First-principles data

tetragonal ordered Sr$_{0.75}$Ca$_{0.25}$Se [No. 123]
functional: r²SCAN+rVV10 and r²SCAN
hole Frohlich coupling: 2.16
hole polaron binding: 59 meV
hole polaron mass: 1.1 m_e
mean longitudinal polar phonon: 27 meV

monoclinic zinc beryllium selenide ZnBe$_{2}$Se$_{3}$ [No. 9], H in an interstitial position ($\mathrm{H_{i}}$), in the growth environment that most promotes this defect
functional: r²SCAN with HSE06 band edges
formation energy with Fermi level in mid gap: 2.36 eV

cubic rubidium lead cadmium fluoride Rb$_{2}$PbCdF$_{6}$ [No. 225]
functional: DFT-r2SCAN
mean Bader basin volume (Rb): 28.3 Å³
mean Bader basin volume (Pb): 20.5 Å³
mean Bader basin volume (Cd): 13.9 Å³
mean Bader basin volume (F): 17.3 Å³

triclinic YMg$_{2}$Co intermetallic [No. 2]
functional: DFT-r2SCAN
log moment slope with log volume: 1.74
hydrostatic bulk modulus: 48.5 GPa

triclinic ordered GeSe$_{0.75}$S$_{0.25}$ [No. 2], Ga-on-Ge substitution ($\mathrm{Ga_{Ge}}$), Wyckoff site 2i, x = 0.24, y = 0.87, z = 0.38
functional: DD-RSH-CAM
emission width at 300 K (electron capture at charge 0): 0.36 eV

tetragonal TiV$_{2}$Ir intermetallic [No. 131]
functional: HSE12s
density of states within about 0.4 eV of the Fermi level: 0.592 states/eV per atom

orthorhombic yttrium palladium phosphide YPdP [No. 62]
functional: DFT-HSE06
calculated band gap: 0.00 eV

cubic MgAgCuIn intermetallic [No. 216]
functional: DFT-PBEsol
elastic constant C44: 57.96 GPa
Drude plasma energy (mean over directions): 7.626 eV
resistivity times mean free path, ρλ (mean over directions): 11.45 10⁻¹⁶ Ω m²
Poisson's ratio (Hill average): 0.360

tetragonal BrCs$_{2}$I$_{5}$MnSr [No. 107]
functional: DFT-r2SCAN
volume: 44.1 Å³/atom

tetragonal Rh$_{2}$Pt$_{6}$Sn intermetallic [No. 136]
functional: DFT-r2SCAN
plasma frequency: 4.92 eV
rms Fermi velocity: 3.85 ×10⁵ m/s
resistivity times mean free path: 8.53 ×10⁻¹⁶ Ω m²
lowest plasma frequency: 4.68 eV
highest plasma frequency: 5.04 eV
resistivity times mean free path along best axis: 8.06 ×10⁻¹⁶ Ω m²

Cr5Sn [P-3m1], double counting: fixed, bands: pbesol, kelvin: 600
functional: PBEsol+DMFT at 600 K with a fixed double counting
magnetic ions' share of the states at the poorer edge of the gap by DMFT, taken as 0 if there is no gap or a wide band sets it: 0.00 %

AlVO4 [F-43m]
functional: PET-OMAD-S (machine-learned potential)
lowest optical phonon at the zone centre (negative if imaginary): 38.59 cm⁻¹